Simulation summary

crystal; symmetry; theory; EFG V_zz (La) [×10²¹ V/m²]; electric field gradient asymmetry η at the lanthanum nucleus; magnitude of C_Q(La) [MHz]; highest pure quadrupole resonance frequency of lanthanum [MHz]; EFG V_zz (Mg) [×10²¹ V/m²]; electric field gradient asymmetry η at the magnesium nucleus
La4MgIn3 intermetallic; I4/mmm; DFT-r2SCAN; 2.36; 0.07; 11.7; 2.52; 0.19; 0.00